When Sc6Sn2P [P-62m] is calculated with DFT-r2SCAN, the average net Bader charge per Sc atom is 1.24 e, the average net Bader charge per Sn atom is -2.42 e and the average net Bader charge per P atom is -2.58 e.

We ran r2SCAN+U on rhombohedral KMo(BO3)2 [R-3, no. 148] and found that its volume is 12 Å^3/atom.

When monoclinic LiAs (lithium monoarsenide) [P2_1/c, no. 14] is calculated with DFT-r2SCAN, the rigidity modulus is 19.7 GPa, the Young's modulus E is 49.5 GPa, the ν is 0.26, the density is 3.76 g/cm3, the bulk modulus −V(∂P/∂V) is 32.6 GPa and the universal anisotropy index A^U is 0.54. Measurements on LiAs (P21/c) find a density of 3.77 g/cm³ (monoclinic, X-ray).

We ran DD-RSH-CAM on a selenium vacancy in hexagonal WMoSe4 [P-6m2, no. 187] (Wyckoff 2i, x = 2/3, y = 1/3, z = 0.37) and found that its (0/1-) CTL above the VBM is 0.77 eV and its (0/1-) CTL below the CBM is 0.64 eV.

We ran DFT-r2SCAN on hexagonal Na2O2 (sodium peroxide) [P-62m, no. 189] and found that its E_form is -1.2 eV atom⁻¹. In the lab, it shows a formation enthalpy of -504.6 kJ/mol, or -1.307 eV/atom (298 K).

When CaPb [P4/mmm] is calculated with DFT-r2SCAN, the L* value is 83, the CIELAB red-green coordinate a* is 2, the color parameter b* is 27 and the CIELAB chroma C* is 28.

We ran MN15-L on TiNbCo4 [F-43m] (1 + 1 superlattice) (remark: doubtful) and found that its near-Fermi-level density of states (DOS, window half-width ≈ 0.4 eV) is 1.155 states/eV per atom, its spin polarisation of the electronic states near the Fermi level is -33.80 % and its largest local spin magnetic moment μ_spin is 1.834 μB.

We ran DFT-HSE06 on a copper vacancy in tetragonal Cu4CdZnSn2S8 [P-42m, no. 111] and found that its (0/1-) CTL above the VBM is 0.06 eV and its (0/1-) CTL below the CBM is 1.07 eV.

When monoclinic Cu2PtO5 [C2/c, no. 15] is calculated with r2SCAN+U, the magnetization M is 0.0 μ_B/atom.

When PbFCl-type EuIF is calculated with r2SCAN+rVV10, the average net Bader charge per Eu atom is 1.59 e, the average net Bader charge per I atom is -0.74 e and the average net Bader charge per F atom is -0.85 e.

We ran G0W0@r2SCAN on monoclinic Ba5SiO4Br6 (barium bromosilicate) [C2/c, no. 15] and found that its theoretical G₀W₀ quasiparticle band gap is 7.01 eV.

We ran r2SCAN+rVV10 on monoclinic K2LiPaTe4 [P2/m, no. 10] and found that its theoretical band gap Eg is 1.0 eV.

When MnPd3Zn [Cmcm] is calculated with DFT-r2SCAN, the volume is 14 Å^3/atom.

When hafnium substituting for titanium in rhombohedral TiVMo2O6 [R3, no. 146] (1 in every 4 substituted) is calculated with DFT-PBEsol (remark: doubtful: two programs disagree under PBEsol), the substitutional energy is 0.0 eV.

When Tl4Bi [P-3m1] is calculated with DFT-HSE06, the volume is 31 Å^3/atom.

We ran DFT-r2SCAN on monoclinic Pd3Au4Zn2 [C2/m, no. 12] and found that its spectral reflectance R(λ) at 450 nm is 53 %, its spectral reflectance R(λ) at 550 nm is 59 %, its spectral reflectance R(λ) at 633 nm is 62 % and its spectral reflectance R(λ) at 650 nm is 62 %.

When HfSiS(001) [P4/nmm] on top of CdCN2(01-12) [R-3m] is calculated with r2SCAN+rVV10, the shortest interatomic distance across the interface is 2.43 angstrom and the interfacial dipole is 0.72 eV.

When cubic ZrTi7N8 [Fm-3m, no. 225] is calculated with DFT-r2SCAN, the Zr phonon band center is 227 1/cm, the Ti phonon band center is 241 1/cm and the N phonon band center is 521 1/cm.

When CuAu-ordered GaAlAs2 [P-4m2, no. 115] is calculated with HSEsol, the low-frequency dielectric constant is 11.

We ran r2SCAN+rVV10 on a film of V(110) on baddeleyite-structured HfO2(001) (remark: this method failed a lab check: a work of adhesion's change between two substrates) and found that its work of separation (WoS) is 2.75 J/m2, its adhesion work (no more than twice the surface energy of the metal) is 2.75 J/m2 and its contact angle (CA) is 93.3 °.

We ran DFT-r2SCAN on tetragonal ScNi4Cu2 [I4/mmm, no. 139] and found that its average net Bader charge per Sc atom is 1.61 e, its average net Bader charge per Ni atom is -0.35 e and its average net Bader charge per Cu atom is -0.10 e.

We ran DFT-r2SCAN on trigonal Zr3NbSn2C2 [P3m1, no. 156] and found that its N(EF) including spin-orbit coupling is 0.48 per eV per atom.

We ran r2SCAN+rVV10 on tetragonal Sr3SnSe4 [P4/mmm, no. 123] and found that its energy spacing of the two uppermost valence bands is 1.77 eV.

When rhombohedral Ga4AlN2Sb3 [R3m, no. 160] is calculated with HSE03, the theoretical band gap Eg is 0.0 eV.